Within r2SCAN+U, HfMnLaO₅ (No. 129) is found to have a density ρ of 6.15 g/cm^3 and an energy relative to the most stable decomposition products of 194 meV per atom. Within HSE06 with spin–orbit coupling, electron carriers in NH₄VO₂(SO₄)·3H₂O (No. 4) (remark: The electrons are so heavy that they may hop rather than move in bands, which the calculation assumes) is found to have an absolute Seebeck coefficient S(T = 900 K) at doping level N = 1e+18 cm⁻³ of -800 μV/K, an absolute Seebeck coefficient S(T = 900 K) at doping level N = 1e+19 cm⁻³ of -602 μV/K, an absolute Seebeck coefficient S(T = 900 K) at doping level N = 1e+20 cm⁻³ of -403 μV/K and an absolute Seebeck coefficient S(T = 900 K) at doping level N = 1e+21 cm⁻³ of -199 μV/K. Within r2SCAN, wolframite-type GaTaO4 (P2/c) (at 300 K) is found to have a phononic part of the thermal conductivity of 9.4 W m⁻¹ K⁻¹, an isotope-pure lattice thermal conductivity (LTC) of 9.5 W m⁻¹ K⁻¹, a κ_L at 100 nm grain size of 6.1 W m⁻¹ K⁻¹, a lattice thermal diffusivity α_L of 3.3 mm²/s, a ρc_v of 2.89 MJ/(m³ K) and an anharmonic phonon line width in % of frequency (heat-capacity-weighted average) of 1.9. Within r2SCAN+rVV10, Sn5PTe4 (Imm2) is found to have a free-carrier plasma energy without interband screening of 3.46 eV, an unscreened plasma energy (minimum over polarisation directions) of 3.22 eV, a lowest plasmon energy ħω_pl of 15.08 eV, a −ε′/ε″ (633 nm) of 0.25, a solar absorptance at zero transmittance of 38 % and a visible light transmission (VLT) through a 10 nm film of 12 %. Within r2SCAN, Ho4Zn5Ge6 (Cmc21) is found to have a density of states at the Fermi level of 0.075 per eV per atom. SrMnCuP2 (I-4m2) was studied in PBEsol (remark: not the ground state), where its density of states N(E) averaged over approximately E_F ± 0.2 eV equals 0.703 states/eV per atom, its spin polarisation near the Fermi level equals -31.00 %, its Voigt–Reuss–Hill shear modulus equals 38.67 GPa, its E_VRH equals 96.25 GPa, its single-crystal elastic constant C11 equals 137.4 GPa and its single-crystal elastic constant C12 equals 33.31 GPa. GaN covered by amorphous Mg₀.₉Y₀.₁O₁.₀₅ was studied in dielectric-dependent PBE0 (remark: a learned potential made the glass), where its calculated E_g (insulator) equals 5.677 eV. PtPdCl₆ (No. 12) was studied in r2SCAN+rVV10, where its effective hole mass for density of states calculations equals 3.9 m_e, its hole effective density of states (Nv) at 300 K equals 1.9e+20 cm⁻³ and its splitting of the top two valence bands equals 0.42 eV.